Simulation summary

According to r2SCAN, VRuAg2 intermetallic in P4/nmm has an electric field gradient (EFG) Vzz at vanadium nuclei of 2.10 ×10²¹ V/m², a vanadium electric field gradient (EFG) asymmetry parameter of 0.00, an unsigned quadrupole coupling constant (QCC) of V of 2.64 MHz, a highest nuclear quadrupole resonance frequency of vanadium of 0.567 MHz, an electric field gradient (EFG) Vzz at ruthenium nuclei of 4.18 ×10²¹ V/m² and a ruthenium electric field gradient (EFG) asymmetry parameter of 0.00. At the r2SCAN level, BaPuPt2As2 (barium plutonium platinum arsenide) in P-3m1 shows a DOS at the Fermi level (SOC included) of 0.53 per eV per atom. At the PBEsol level, Ni8CuAu3 in P-6m2 shows a unit-cell edge length a of 4.172 Å, a c of 9.900 Å, a ρ of 12.51 g cm⁻³, a mean nearest-neighbour (NN) spacing of 2.407 Å, a d_min(Cu–first shell) of 2.355 Å and a longest Cu–neighbour distance in the first coordination sphere of 2.686 Å. According to r2SCAN, CaLaCo4B4 (calcium lanthanum cobalt boride) in P4/mmm has an incompressibility of 124 GPa. According to LDA (VWN), ZrW2 intermetallic in P63/mmc has a density of states within about 0.4 eV of the Fermi energy of 0.620 states/eV per atom. According to r2SCAN+rVV10, HfCl (hafnium monochloride) in R-3m has a magnetic moment per atom of 0.00 μ_B/atom. At the r2SCAN level, the (10-10) surface of GdPt2In intermetallic in P63/mmc (slab thickness = 7.9 Å) shows a density of states within about 0.2 eV of the Fermi energy of 0.467 states/eV per atom, a spin polarization ratio near the Fermi energy of 1.60 % and a largest on-site spin moment of 6.882 μ_B. At the r2SCAN+rVV10 level, K2Mn3Te4 (potassium manganese telluride) in Ibam shows a cell volume per atom of 31.4 Å³/atom. At the r2SCAN+rVV10 level, the molybdenum diselenide (0001)/lanthanum copper oxyselenide (100) interface shows a work of separation per unit area of 0.45 J m⁻², a shortest nearest-neighbor distance across the interface of 3.24 Å and a potential step due to the interface dipole of 0.44 eV. At the r2SCAN+rVV10 level, NaLiTcBr6 (sodium lithium technetium bromide) in P-31c shows an effective mass of holes in the a–b plane of 10 mₑ and a hole effective mass along [001] of 6.0 mₑ. At the r2SCAN+rVV10 level, BaAg2Sb2 in P4/nmm shows a dip position in the reflection spectrum of 700 nm and a dip reflectance of 28 %. According to PBEsol, Ag4Sn3Se8 (silver tin selenide) in R-3m has a density of states within about 0.4 eV of the Fermi energy of 0.305 states/eV per atom. According to r2SCAN, Ti2NiIr2AgAl2 in P-4m2 has a ΔEf of -0.69 eV/atom. According to PBEsol+U, Ag3IrF7 in Cm (remark: signs depend on the cell's orientation) has a piezo constant e11 of 0.06 C m⁻², a piezo constant e12 of 0.31 C m⁻², a piezo constant e13 of 0.31 C m⁻², a piezo constant e15 of -0.21 C m⁻², a piezo constant e24 of 0.23 C m⁻² and a piezo constant e26 of 0.08 C m⁻². According to r2SCAN, the (103) surface of Zr2Zn intermetallic in I4/mmm (Zr2Zn-terminated, with Zr2Zn beneath) has an E_vac − EF of 4.18 eV. At the r2SCAN+U level, MgCo5(P2O7)4 in P-1 shows a convex hull distance ΔE_hull of 80 meV per atom and a ρ of 3.04 g cm⁻³. At the r2SCAN with spin–orbit coupling level, conduction electrons in CaRh2Si2 (calcium rhodium silicide) in I4/mmm (remark: The undoped crystal's own electrons and holes change the coefficient by 10 μV/K or more up to 10²¹ per cm³ at 300 K, up to 10²¹ at 600 K and up to 10²¹ at 900 K, and the second set's often at heavier doping and lower temperature too. Those values, of which some even have their sign reversed, hang on the overlap, and on giving electrons and holes the same relaxation time. HSE06 gives these bands no gap) shows a 600 K Seebeck coefficient when doped to 1e+18 carriers per cubic centimeter of 0 μV K⁻¹, a 600 K Seebeck coefficient when doped to 1e+19 carriers per cubic centimeter of 0 μV K⁻¹, a 600 K Seebeck coefficient when doped to 1e+20 carriers per cubic centimeter of 0 μV K⁻¹ and a 600 K Seebeck coefficient when doped to 1e+21 carriers per cubic centimeter of 0 μV K⁻¹. According to HSE06, as a correction to r2SCAN+rVV10, the (03-32) surface of Sc2TeO6 (scandium tellurate) in P321 (remark: about 0.4 eV more on a face of like energy) has a HSE06 E_vac − E_VBM at the most stable surface of 8.38 eV and an E_vac − EC (HSE06) of 3.25 eV. According to HSE06, GeTc2O6 in P-31m has a ΔEf of -1.53 eV/atom. At the r2SCAN level, Ba2PdO2F2 in I4/mmm shows an inverse volume compressibility of 88.7 GPa. According to r2SCAN, Pu4Sn3O4 (plutonium tin oxide) in I4/mmm has a convex hull distance ΔE_hull of 0.0 meV per atom, a cohesive energy Ec of 5.38 eV/atom, a ρ of 10.15 g cm⁻³ and a ΔEf with SOC of -2.279 eV/atom. At the r2SCAN level, La4AgAu3 intermetallic in Pm shows a ΔEf of -0.74 eV/atom. At the r2SCAN+U level, MnFeSi2O6 in C2/c shows an average Bader volume per Mn atom of 9.8 Å^3, an average Bader volume per Fe atom of 11.5 Å^3, an average Bader volume per Si atom of 2.8 Å^3 and an average Bader volume per O atom of 14.7 Å^3. At the r2SCAN level, BaAg in Cmcm shows a calculated band-gap energy of 0.00 eV.